BaPtGa (space group Pnma)
functional: DFT (PBE)
volume of the unit cell (Z = 4): 320.8 Å³

BiPb$_3$Pt (space group P4$_2$/mnm)
functional: r2SCAN+rVV10
volume of the unit cell: 540.8 Å³
number of atoms in the cell: 20

Zr$_4$N$_3$H (space group R3m)
functional: DFT (r2SCAN)
volume of the unit cell (hexagonal axes): 295.0 Å³
number of atoms in the cell: 24

AlInCu$_2$S$_2$Se$_2$ (space group P1)
functional: DFT (r2SCAN)
volume of the unit cell: 170.5 Å³
number of formula units Z: 1

InMn$_4$O$_8$ (space group P6$_3$mc)
functional: PBE+U
volume of the unit cell (Z = 2): 305.2 Å³
volume per atom: 11.74 Å³

NaMgMoF6 (space group P42nm)
functional: r2SCAN+U
volume of the unit cell: 228.8 Å³
number of atoms in the cell: 18
volume per atom: 12.71 Å³

Zr$_3$As$_4$ (space group I-43d)
functional: SCAN
volume of the unit cell (28 atoms): 538.2 Å³

Ga$_2$In$_6$Se$_5$S$_3$ (space group P3m1)
functional: PBE+D3(BJ)
volume of the unit cell: 429.7 Å³
number of atoms in the cell: 16
volume per atom: 26.86 Å³

barium yttrium oxide (space group Fd-3m)
functional: DFT (PBEsol)
volume of the unit cell (Z = 8): 965.3 Å³
volume per atom: 17.24 Å³

hexagonal tungsten trioxide (space group P6/mmm)
functional: DFT (r2SCAN)
volume of the unit cell (Z = 3): 179.2 Å³

Ti$_3$Na$_5$O$_8$ (space group F222)
functional: r2SCAN+U
volume of the unit cell (Z = 4): 689.9 Å³

Sc5W2O12 (space group C2/m)
functional: PBE0
volume of the unit cell: 435.1 Å³
number of formula units Z: 2

ScLiSe$_2$ (space group Cmme)
functional: r2SCAN+rVV10
volume of the unit cell (Z = 8): 646.7 Å³

rock salt gallium phosphide
functional: MACE-MPA-0 (machine-learned potential)
volume of the unit cell (8 atoms): 134.6 Å³
volume per atom: 16.82 Å³

Ga6P5As (space group P-4m2)
functional: GFN1-xTB (tight binding)
volume of the unit cell (Z = 1): 272.9 Å³

In$_2$TeS (space group Cm)
functional: PET-MAD-S 1.6+D3(BJ) (machine-learned potential)
volume of the unit cell: 244.6 Å³
number of formula units Z: 2
volume per atom: 30.58 Å³

Au$_7$Cu$_2$ (space group P-31m)
functional: PET-OMAD-S (machine-learned potential)
volume of the unit cell (Z = 1): 143.0 Å³

GaInSb$_2$ (space group P3m1)
functional: DFT (LDA)
volume of the unit cell: 365.7 Å³
number of atoms in the cell: 12
volume per atom: 30.48 Å³

La2Pd2Si3Ge (space group Amm2)
functional: DFT (r2SCAN)
volume of the unit cell: 320.2 Å³
number of formula units Z: 2

Sr2Ca2Ag (space group I4/mmm)
functional: DFT (r2SCAN)
volume of the unit cell: 401.3 Å³
number of formula units Z: 2

Pb$_2$SeTe (space group Pm)
functional: PET-MAD-S 1.6 (machine-learned potential)
volume of the unit cell: 389.0 Å³
number of formula units Z: 3

SnCu$_2$Te$_2$S (space group Cc)
functional: DFT (r2SCAN)
volume of the unit cell (Z = 4): 611.0 Å³

Al$_2$WTa (space group Pm)
functional: PET-OMat-S (machine-learned potential)
volume of the unit cell (Z = 1): 64.41 Å³

ScVSi2 (space group Pmn21)
functional: PET-OMAD-S (machine-learned potential)
volume of the unit cell: 119.9 Å³
number of formula units Z: 2
volume per atom: 14.99 Å³